| Crystal | Space group | System | Method | Remark | Result |
|---|---|---|---|---|---|
| TlHgBrF2 | #11 | - | r²SCAN+rVV10 | - | NN Hg–F separation 2.31 angstrom; NN Tl–F separation 2.53 angstrom; NN Hg–Br separation 2.61 angstrom |
| Rb2NbSCl5 | #107 | - | r²SCAN+rVV10 | - | energy above the hull (EAH) 0.0 meV per atom; energy of cohesion 3.89 eV/atom; theoretical density 3.20 g/cc |
| Ca2AsN3 | #36 | - | PET-OMat-S (machine-learned potential) | - | enthalpy of formation -0.66 eV/atom |
| L12 Ni3Sn | Pm-3m | neutral Ni vacancy, Ni-rich | r2SCAN meta-GGA | - | E_form 0.99 eV |
| Cs2KYbF6 | Fm-3m | - | r2SCAN meta-GGA | - | Vzz at the Cs nucleus 0.069 ×10²¹ V/m²; cesium electric field gradient (EFG) asymmetry parameter 0.00; magnitude of CQ(Cs) 0.0057 MHz; highest NQR transition frequency for Cs 0.0012 MHz; Vzz at the K nucleus -0.124 ×10²¹ V/m²; potassium electric field gradient (EFG) asymmetry parameter 0.00 |
| PdAgSn6 | #148 | - | DFT (PBEsol) | - | bulk modulus K 64 GPa |
| palladium diselenide (PdSe2) | #64 | - | r²SCAN+rVV10 | - | ωp 2.73 eV; vF,rms 4.46 ×10⁵ m/s; figure of merit ρ0λ 31.1 ×10⁻¹⁶ Ω m²; plasma frequency along the direction where it is lowest 2.06 eV; maximum plasma frequency 3.15 eV; ρλ along the most favorable axis 24.0 ×10⁻¹⁶ Ω m² |
| Ag2CdSnS4 | I-42m | holes | r²SCAN with spin–orbit coupling | The undoped crystal's own electrons and holes change the coefficient by 10 μV/K or more up to 10¹⁸ per cm³ at 600 K and up to 10¹⁹ at 900 K, and the second set's often at heavier doping and lower temperature too. Those values, of which some even have their sign reversed, hang on the gap, and on giving electrons and holes the same relaxation time. r2SCAN usually makes a gap too narrow. HSE06 gives these bands a gap of 1.31 eV | maximum power factor divided by relaxation time at 300 K 13 ×10¹⁰ W/(m K² s); maximum power factor divided by relaxation time at 600 K 39 ×10¹⁰ W/(m K² s); maximum power factor divided by relaxation time at 900 K 59 ×10¹⁰ W/(m K² s) |